{"compound": "PtPdZr2", "space_group": "Amm2", "method": "DFT (r2SCAN)", "unit cell volume (Z = 2) [Å³]": 152.6, "volume per atom [Å³]": 19.08}
{"compound": "Rb2BaCeS4", "space_group": "Imma", "method": "r2SCAN+rVV10", "unit cell volume (Z = 4) [Å³]": 988.8, "volume per atom [Å³]": 30.90}